r2SCAN+U+rVV10 run on CaLaMnO4 (P4/nmm) finished: conventional cell volume (14 atoms) = 179.6 Å³
PBEsol run on PtCu3 (Pm-3m) finished: conventional cell volume = 49.17 Å³, number of atoms in the cell = 4
vdW-DF-cx run on β-NbPt3 finished: conventional cell volume = 247.5 Å³, number of atoms in the cell = 16, volume per atom = 15.47 Å³
PBEsol+D3(BJ) run on Ba2Mg2Te3Se (Pm) finished: conventional cell volume = 238.4 Å³, number of formula units Z = 1
r2SCAN run on Sr2BiGaO5 (Cmc21) finished: conventional cell volume (Z = 4) = 549.0 Å³, volume per atom = 15.25 Å³
r2SCAN+rVV10 run on La2SiN2S2 (P21/c) finished: conventional cell volume = 592.8 Å³, number of atoms in the cell = 28, volume per atom = 21.17 Å³
r2SCAN+D3(BJ) run on ScAlN2 (R-3m) finished: conventional cell volume (hexagonal axes) = 116.4 Å³, number of formula units Z = 3
PET-OMat-S (machine-learned potential) run on CsPt2Se3 (R-3m) finished: conventional cell volume (hexagonal axes) = 1078 Å³, number of formula units Z = 6
OFR2 run on GeSe2 (P3121) finished: conventional cell volume = 235.3 Å³, number of atoms in the cell = 9, volume per atom = 26.15 Å³
r2SCAN run on Zr4Ru7Si6 (Im-3m) finished: conventional cell volume (34 atoms) = 517.1 Å³
r2SCAN run on La3Ru3Zn (P21/m) finished: conventional cell volume (14 atoms) = 313.9 Å³
PBE run on cubic Ba2BiTaO6 finished: conventional cell volume = 652.6 Å³, number of formula units Z = 4, volume per atom = 16.32 Å³
r2SCAN+rVV10 run on GeSe (R-3m) finished: conventional cell volume (hexagonal axes, 12 atoms) = 284.8 Å³, volume per atom = 23.73 Å³
r2SCAN+rVV10 run on Ti6W3Hg (R3m) finished: conventional cell volume (hexagonal axes, 30 atoms) = 489.0 Å³
r2SCAN run on Pb6S5Se (C2/m) finished: conventional cell volume = 651.2 Å³, number of formula units Z = 2
PET-MAD-S 1.6 (machine-learned potential) run on Cu7AgP4 (P-43m) finished: conventional cell volume = 169.3 Å³, number of formula units Z = 1